DFT results

[r2SCAN+rVV10] PdSe2 (001) [Pbca]/Te (10-10) [P3121] interface: ideal work of separation = 0.38 J m-2, smallest cross-interface atomic separation = 3.32 Å, interface dipole = 0.05 eV
[r2SCAN+rVV10] P21/m MoTe2(001) on Im-3m Mo(110): ideal work of separation = 1.66 J m-2, smallest cross-interface atomic separation = 2.64 Å, contact potential across the interface = -0.0653 eV
[r2SCAN+rVV10] litharge-type SnO (001) covered by Rh (111) (remark: this method failed its lab check): ideal work of separation = 2.25 J m-2, effective work of adhesion min(W_sep, 2γ_metal) = 2.25 J m-2, Young's contact angle = 99 degrees
[r2SCAN+rVV10] Mo5Si3 (110) [I4/mcm]/GeO2 (10-11) [P3121] interface (remark: this method failed a lab check: work of separation): ideal work of separation = 1.91 J m-2
[r2SCAN+rVV10] Pm-3m FeNi3(100) on Pbam Ti9Se2(010): ideal work of separation = 3.77 J m-2, smallest cross-interface atomic separation = 2.39 Å
[r2SCAN+rVV10] Pm-3m LaPd3(110) on Pnma LaYO3(100) (remark: this method failed a lab check: work of separation): ideal work of separation = 1.97 J m-2
[r2SCAN+rVV10] BaSb2O6 (11-20) [P-31m]/InPS4 (100) [I-4] interface: ideal work of separation = 0.664 J m-2, smallest cross-interface atomic separation = 2.05 Å, interface dipole = -0.267 eV
[r2SCAN+rVV10] In(101) on K-ended KMgF3(001) (cubic perovskite structure) (remark: this method failed a lab check: a work of adhesion's change between two substrates): ideal work of separation = 0.23 J m-2, effective work of adhesion min(W_sep, 2γ_metal) = 0.23 J m-2, Young's contact angle = 124 degrees
[r2SCAN+rVV10] Y2SiO5 (20-1) [C2/c]/MoSe2 (0001) [P63/mmc] interface: ideal work of separation = 0.382 J m-2, smallest cross-interface atomic separation = 2.72 Å, interface dipole = 0.102 eV
[r2SCAN+rVV10] CaCl2 (010) [Pnnm]/BaHI (001) [P4/nmm] interface: ideal work of separation = 0.16 J m-2, smallest cross-interface atomic separation = 3.19 Å, interface dipole = 0.22 eV
[r2SCAN+rVV10] Fm-3m Cu(111) on P63/mcm Nb5N6(0001): ideal work of separation = 2.34 J m-2, smallest cross-interface atomic separation = 2.73 Å, contact potential across the interface = 1.26 eV
[r2SCAN+rVV10] Sr-ended orthorhombic perovskite-type SrHfO3 (101) covered by Ta (110) (remark: this method failed a lab check: a work of adhesion's change between two substrates): ideal work of separation = 1.42 J m-2, effective work of adhesion min(W_sep, 2γ_metal) = 1.42 J m-2, Young's contact angle = 120 degrees
[r2SCAN+rVV10] Cr(110) on LiTaO3(10−10) (lithium niobate structure) (remark: this method failed a lab check: a work of adhesion's change between two substrates): ideal work of separation = 1.88 J m-2, effective work of adhesion min(W_sep, 2γ_metal) = 1.88 J m-2, Young's contact angle = 114 degrees
[r2SCAN+rVV10] MgSc2S4 (110) [Fd-3m]/Ca2Ge (011) [Pnma] interface: ideal work of separation = 1.14 J m-2, smallest cross-interface atomic separation = 2.57 Å, interface dipole = 1.62 eV
[r2SCAN+rVV10] Nd (0001) [P63/mmc]/Pm (0001) [P63/mmc] interface: ideal work of separation = 1.95 J m-2, smallest cross-interface atomic separation = 3.56 Å, contact potential across the interface = 0.0290 eV
[r2SCAN+rVV10] P63/mcm Ti5Si3(0001) on Fm-3m CeO2(111) (remark: this method failed a lab check: work of separation): ideal work of separation = 2.60 J m-2
[r2SCAN+rVV10] Im-3m Ta(110) on I-4 InPS4(100) (remark: this method failed a lab check: work of separation): ideal work of separation = 3.59 J m-2
[r2SCAN+rVV10] Ti (0001) [P63/mmc]/Mg2GeO4 (111) [Fd-3m] interface (remark: this method failed a lab check: work of separation): ideal work of separation = 5.02 J m-2
[r2SCAN+rVV10] Ag(111) on RuSi(110) (caesium chloride structure): ideal work of separation = 2.35 J m-2, effective work of adhesion min(W_sep, 2γ_metal) = 2.35 J m-2, Young's contact angle = 26 degrees, interface distance d_int = 2.41 Å
[r2SCAN+rVV10] lithium niobate-type LiTaO3 (10−10) covered by W (110) (remark: this method failed a lab check: a work of adhesion's change between two substrates): ideal work of separation = 1.81 J m-2, effective work of adhesion min(W_sep, 2γ_metal) = 1.81 J m-2, Young's contact angle = 122 degrees
[r2SCAN+rVV10] Mg2SiO4 (010) [Pnma]/AlF3 (01-12) [R-3c] interface: ideal work of separation = 2.17 J m-2, smallest cross-interface atomic separation = 1.81 Å, interface dipole = -2.58 eV
[r2SCAN+rVV10] F-43m GaN(110) on Pnma YF3(010): ideal work of separation = 1.22 J m-2, smallest cross-interface atomic separation = 1.94 Å, interface dipole = 0.41 eV
[r2SCAN+rVV10] PdAs2 (110) [Pa-3]/Ag2SO4 (011) [Fddd] interface (remark: this method failed a lab check: work of separation): ideal work of separation = 1.09 J m-2
[r2SCAN+rVV10] SrF2 (111) [Fm-3m]/Mg2Sn (111) [Fm-3m] interface: ideal work of separation = 0.535 J m-2, smallest cross-interface atomic separation = 2.01 Å, interface dipole = -1.34 eV
[r2SCAN+rVV10] ZrSi (010) [Cmcm]/InGaP2 (001) [P-4m2] [zincblende (100)] interface (remark: this method failed a lab check: work of separation): ideal work of separation = 1.13 J m-2
[r2SCAN+rVV10] Sc2Si2O7 (010) [C2/m]/Sb2TeSe2 (0001) [R3m] interface: ideal work of separation = 0.39 J m-2, smallest cross-interface atomic separation = 3.03 Å
[r2SCAN+rVV10] NdHg (100) [Pm-3m]/Ca2Al2O5 (110) [Ima2] interface (remark: this method failed a lab check: work of separation): ideal work of separation = 1.79 J m-2
[r2SCAN+rVV10] Ag (100) [Fm-3m]/NiB (010) [Cmcm] interface: ideal work of separation = 2.91 J m-2, smallest cross-interface atomic separation = 2.37 Å, contact potential across the interface = -0.915 eV
[r2SCAN+rVV10] Ir4Si5 (001) [P21/m]/Sb2S3 (100) [Pnma] interface (remark: this method failed a lab check: work of separation): ideal work of separation = 1.02 J m-2
[r2SCAN+rVV10] C40-type TaSi2 (0001) covered by CuZn (110): ideal work of separation = 3.38 J m-2, effective work of adhesion min(W_sep, 2γ_metal) = 3.23 J m-2, Young's contact angle = 0 degrees, interface distance d_int = 2.12 Å
[r2SCAN+rVV10] TiN (100) [Fm-3m]/CrN (100) [Fm-3m] interface (remark: this method failed a lab check: work of separation): ideal work of separation = 3.62 J m-2
[r2SCAN+rVV10] HfS3 (001) [P21/m]/SnTe (110) [Fm-3m] interface: ideal work of separation = 0.28 J m-2, smallest cross-interface atomic separation = 3.42 Å, interface dipole = 0.24 eV